Laboratory data

CaMgSi2O6 (C2/c, diopside) by measurement -> bulk modulus 104 GPa
Ti (P63/mmc, α, hexagonal close-packed, 298 K) by measurement -> bulk modulus 106 GPa